Computed values

Within r2SCAN+rVV10, monoclinic AgCd2GaSe2S2 (Cm) (for T = 300 K) is found to have a lattice contribution to the thermal conductivity along a within one grain of size 100 nm of 0.59 W/(m·K), an intragranular κ_lat along the b axis (grain size 100 nm) of 1.0 W/(m·K) and a lattice thermal conductivity along the c axis within a single 100 nm grain of 0.72 W/(m·K).
Within r2SCAN+rVV10, monoclinic Sr2ZnSbP (P2_1/m) (for T = 600 K) is found to have a lattice contribution to the thermal conductivity along a within one grain of size 100 nm of 0.61 W/(m·K), an intragranular κ_lat along the b axis (grain size 100 nm) of 1.5 W/(m·K) and a lattice thermal conductivity along the c axis within a single 100 nm grain of 0.58 W/(m·K).